r2SCAN+rVV10 run on Al(111) on Ni2Si(210) (Co2Si structure) finished: film–substrate separation = 1.79 Å
r2SCAN+rVV10 run on interface between Ag(001) and thortveitite-type Sc2Si2O7(110) finished: film–substrate separation = 2.31 Å
r2SCAN+rVV10 run on AgMg(110) on C(111) (diamond structure) finished: film–substrate separation = 2.51 Å
r2SCAN+rVV10 run on interface between Bi(0001) and rutile-type SnO2(100) finished: film–substrate separation = 2.31 Å
r2SCAN+rVV10 run on interface between Sb(0001) and rock salt-type HfC(110) finished: film–substrate separation = 1.65 Å